DFT results

simple cubic elemental bismuth by PBEsol → electronic density of states near the Fermi level (within about 0.2 eV) 0.538 states/eV per atom, average Fermi velocity 17.16 10⁵ m/s
vanadium(IV) sulfide (space group #166) by r2SCAN+rVV10 → calculated Eg 0.00 eV
MgPdIn₅ (space group #123) by r2SCAN → per-atom electron population of the occupied Pd(4d) states 9.3, centre of gravity of the occupied Pd 4d states with respect to the Fermi energy -3.57 eV, per-atom electron population of the occupied In(5s) states 1.2, centre of gravity of the occupied In 5s states with respect to the Fermi energy -5.39 eV, per-atom electron population of the occupied In(5p) states 2.1, centre of gravity of the occupied In 5p states with respect to the Fermi energy -3.56 eV
PdZn/AlGaAs₂(001) interface by r2SCAN → interfacial energy 0.92 J m⁻²
VW2Mo (space group F-43m) by r2SCAN → reflectance at 450 nm 55 %, reflectance at 550 nm 55 %, reflectance at 633 nm 59 %, reflectance at 650 nm 59 %
Cm₂Se₂S (space group #63) by r2SCAN+rVV10 → energy above the convex hull 14 meV per atom, cohesive energy 5.48 eV/atom, mass density 8.80 g/cc, total magnetic moment 0.00 μB per formula unit, ΔHf (incl. SOC) -2.104 eV/atom
Sr3W5N12 (space group Ia-3d) by r2SCAN shifted to the HSE06 gap → α_direct at λ = 589 nm 17 per μm, ideal solar cell efficiency for a 0.5 μm thick absorber with direct absorption only 22.2 %
Sc₂IrZn (space group #123) by r2SCAN → width of the hyperbolic region 0.00 eV, average interband ε₂ between 800 and 2500 nm 29